First-principles data

At the rVV10 level, KMg2Ga (F-43m) shows a calculated band-gap energy of 0.00 eV.

At the HSE06 level, Cs2InAlF6 (Fm-3m) shows a calculated band-gap energy of 5.50 eV.

Experimentally, MgSe (zinc blende, F-43m) at ambient pressure has a band gap of 4.05 eV (300 K). At the HSE06 level, rock-salt MgSe (Fm-3m) (at 1.5 GPa) shows a calculated band-gap energy of 2.74 eV.

At the HSE06+D3 level, BiBr3 (R-3) shows a calculated band-gap energy of 3.50 eV.

At the PBE level, ordered Li2Se0.5S0.5 (P4/mmm) shows a calculated band-gap energy of 2.98 eV.

At the HSE06 level, Rb3AuSn2O3 (P-3m1) shows a calculated band-gap energy of 1.63 eV.

Experiment gives unstrained BeSe (adamantine, F-43m) a band gap of 4.3 eV (300 K). At the HSE06@PBE level, B3 BeSe (+0.75% uniaxial strain along [111]) shows a calculated band-gap energy of 3.43 eV.

According to r2SCAN+rVV10, Pb2BiI (I41/amd) (no spin) has a calculated band-gap energy of 0.00 eV.